Computed values

| Formula | Symmetry | Case | Functional | Remark | Result |
|---|---|---|---|---|---|
| CaLa2Zn | P4/mmm | (100) plane strained biaxially by -0.8% | PBEsol+D3(BJ) | - | D(E) averaged from about 0.2 eV below to about 0.2 eV above E_F 0.887 states/eV per atom; Fermi velocity averaged over the Fermi surface 2.695 10⁵ m/s; strain energy E_s 0.542 meV atom⁻¹; mean in-plane stress σ_∥ (positive = tensile) -0.335 GPa |
| AgAl | Amm2 | - | MGGAC | - | D(E) averaged from about 0.2 eV below to about 0.2 eV above E_F 0.217 states/eV per atom |
| LaRhAl2 (001) | Cmcm | 10.9 Å thick | DFT-PBEsol | - | D(E) averaged from about 0.2 eV below to about 0.2 eV above E_F 0.648 states/eV per atom |
| Ir3Sn4 (10-11) | R-3m | 7.1 Å thick | rev-vdW-DF2 | doubtful | D(E) averaged from about 0.2 eV below to about 0.2 eV above E_F 0.459 states/eV per atom |